Calculated properties

Q: What does PBE give for Cs2Mn4S5 (C2/m, No. 12)?
A: The unit cell volume is 577.5 Å³ and the number of formula units Z is 2.

Q: What does HISS give for MnOs2Al3 (Cmmm, No. 65)?
A: The unit cell volume is 164.1 Å³ and the number of atoms in the cell is 12.

Q: What does PBE give for Pb2SeS (P4/mmm, No. 123)?
A: The unit cell volume is 114.7 Å³ and the number of formula units Z is 1.

Q: What does PBE give for Zr2TaC3 (C2/m, No. 12)?
A: The unit-cell volume is 296.2 Å³ and the number of formula units Z is 4.

Q: What does PET-OMat-S (machine-learned potential) give for HfAuAl (P63/mmc)?
A: The unit cell volume (6 atoms) is 108.5 Å³ and the volume per atom is 18.08 Å³.

Task: estimate the PBEsol result for Ti3SnN (P4/mmm, No. 123).
Answer: unit cell volume 71.95 Å³ and number of atoms in the cell 5

Q: What does PBEsol give for Ba (Fm-3m, No. 225)?
A: The cell volume (4 atoms) is 233.4 Å³ and the volume per atom is 58.36 Å³.

Task: estimate the r2SCAN result for NpOsB4 (Pbam, No. 55).
Answer: conventional cell volume 247.9 Å³ and number of formula units Z 4

Task: estimate the PBEsol result for Cs2NaRhCl6 (Fm-3m, No. 225).
Answer: unit-cell volume (Z = 4) 1058 Å³ and volume per atom 26.45 Å³

Q: What does HSEsol give for Mg8Sn7CAs16 (I-4)?
A: The unit cell volume (Z = 2) is 1642 Å³.

Task: estimate the r2SCAN result for CuInZrSe3 (Cmcm, No. 63).
Answer: unit cell volume (24 atoms) 562.3 Å³

Q: What does r2SCAN give for SmAgIn2 (P4/mbm)?
A: The conventional cell volume is 191.9 Å³ and the number of formula units Z is 2.

Task: estimate the PW91 result for Zr2NC (R-3m, No. 166).
Answer: cell volume (hexagonal axes) 152.0 Å³ and number of atoms in the cell 12

Q: What does PBEsol give for CdAc2O4 (Fmmm, No. 69) (remark: doubtful: it relaxed to a cell whose proportions differ from the given one's by over 8%)?
A: The unit cell volume is 462.7 Å³ and the number of atoms in the cell is 28.

Q: What does r2SCAN give for Ca7N10 (C2/m)?
A: The volume of the conventional unit cell (34 atoms) is 513.4 Å³.

Task: estimate the rVV10 result for P3Cl (Cmc21, No. 36).
Answer: volume of the conventional unit cell (Z = 4) 342.2 Å³

Q: What does PBEsol give for RhPd5 (Cmmm, No. 65)?
A: The volume of the conventional unit cell (12 atoms) is 172.5 Å³.

Q: What does r2SCAN give for YMoN2 (P-1, No. 2)?
A: The unit-cell volume is 191.5 Å³ and the number of formula units Z is 4.

Task: estimate the r²SCAN+rVV10 result for AuTaSe (P-3, No. 147).
Answer: conventional cell volume (Z = 12) 664.9 Å³

Q: What does rigid-ion Morse (force field) give for Sr8Si3GeO16 (P1)?
A: The volume of the unit cell (28 atoms) is 416.6 Å³ and the volume per atom is 14.88 Å³.

Task: estimate the r2SCAN result for BaAuO2 (P63/mmc).
Answer: cell volume 186.0 Å³ and number of formula units Z 2

Task: estimate the HSEsol result for TlMg3Zn8Te12 (P1, No. 1).
Answer: unit cell volume 1437 Å³, number of atoms in the cell 48 and volume per atom 29.94 Å³

Task: estimate the PBE+D3(BJ) result for FeOCl-type HfNCl.
Answer: cell volume (Z = 2) 115.6 Å³ and volume per atom 19.27 Å³

Q: What does rigid-ion Morse (force field) give for Ca6ZnCoTi2O12 (R32, No. 155)?
A: The unit-cell volume (hexagonal axes) is 801.2 Å³ and the number of atoms in the cell is 66.